Simulation summary

MnNbVO6 in Cm by r²SCAN+U shifted to the HSE06 gap -> refractive index at 589 nm (along c) 2.33, refractive index at 589 nm (along b) 2.38, refractive index at 589 nm (perpendicular to the bc plane) 2.65
Ba2AuO3 in Cmcm by r²SCAN shifted to the HSE06 gap -> refractive index at 589 nm (along a) 2.32, refractive index at 589 nm (along b) 2.30, refractive index at 589 nm (along c) 2.23
C11H8O4 in P-1 by r²SCAN+rVV10 shifted to the HSE06 gap -> refractive index at 589 nm (at 34° from a) 1.52, refractive index at 589 nm (at 23° from c) 1.92, refractive index at 589 nm (at 51° from b) 2.32
Gd3MoO7 in P212121 by r²SCAN+U shifted to the HSE06 gap -> refractive index at 589 nm (along a) 2.31, refractive index at 589 nm (along b) 2.33, refractive index at 589 nm (along c) 2.40
C12H21NO3S in P21 by r²SCAN+rVV10 shifted to the HSE06 gap -> refractive index at 589 nm (along b) 1.61, refractive index at 589 nm (at 21° from c) 1.62, refractive index at 589 nm (at 18° from a) 1.65
BaPd2O3 in I41/amd by r²SCAN shifted to the HSE06 gap -> refractive index at 589 nm (across c) 2.38, refractive index at 589 nm (along c) 2.67
MoO(PO4) in Pnma by r²SCAN+U shifted to the HSE06 gap -> refractive index at 589 nm (along a) 2.17, refractive index at 589 nm (along b) 2.00, refractive index at 589 nm (along c) 1.94
AgInGeS4 in I-4 by r²SCAN+rVV10 shifted to the HSE06 gap -> refractive index at 589 nm (across c) 2.56, refractive index at 589 nm (along c) 2.50
CdGaAlTe4 in I-4 by r²SCAN shifted to the HSE06 gap+SOC -> refractive index at 589 nm (across c) 3.22, refractive index at 589 nm (along c) 3.29
KMgCrF6 in P-31c by r²SCAN+U shifted to the HSE06 gap -> refractive index at 589 nm (across c) 1.42, refractive index at 589 nm (along c) 1.40
NaSc(CN2)2 in Pbcn by r²SCAN shifted to the HSE06 gap -> refractive index at 589 nm (along a) 2.51, refractive index at 589 nm (along b) 1.78, refractive index at 589 nm (along c) 1.77
Ba3ZnGe2O8 in P-3m1 by r²SCAN shifted to the HSE06 gap -> refractive index at 589 nm (across c) 1.87, refractive index at 589 nm (along c) 1.93
Sc6IrO12 in R-3 by r²SCAN shifted to the HSE06 gap -> refractive index at 589 nm (across c) 2.58, refractive index at 589 nm (along c) 2.65
Ca8AuBi5 in I-4 by r²SCAN shifted to the HSE06 gap+SOC -> refractive index at 589 nm (across c) 3.80, refractive index at 589 nm (along c) 3.58
Li5NAt2 in Immm by r²SCAN shifted to the HSE06 gap -> refractive index at 589 nm (along a) 2.18, refractive index at 589 nm (along b) 2.21, refractive index at 589 nm (along c) 2.19
Sn2OF2 in P42/nmc by r²SCAN shifted to the HSE06 gap -> refractive index at 589 nm (across c) 2.27, refractive index at 589 nm (along c) 2.28